First-principles data

A Zr_i center in CdI2-type zirconium diselenide was studied in HSE06 (remark: further charges may be stable), where its transition level above valence band (+1/0) equals 0.96 eV and its transition level below conduction band (+1/0) equals 0.00 eV.
Within r2SCAN with HSE06 band edges, a Br_Se center in Cs3B6H12Se4Br in P6_3mc (2b site (1/3, 2/3, 0.28)) is found to have a transition level above valence band (+1/-1) of 2.13 eV and a transition level below conduction band (+1/-1) of 3.49 eV.
The Si_Hf–v_O complex in hafnon (hafnium silicate) was studied in r²SCAN, where its transition level above valence band (+2/0) equals 2.88 eV, its transition level above valence band (0/-1) equals 3.94 eV and its transition level above valence band (-1/-2) equals 4.54 eV.
A Mo_As center in bismuth arsenate in P2_1/c was studied in r2SCAN with HSE06 band edges, where its transition level above valence band (+1/-1) equals 3.21 eV, its transition level below conduction band (+1/-1) equals 1.60 eV, its transition level above valence band (-1/-2) equals 3.84 eV, its transition level below conduction band (-1/-2) equals 0.98 eV, its transition level above valence band (-2/-3) equals 3.92 eV and its transition level below conduction band (-2/-3) equals 0.90 eV.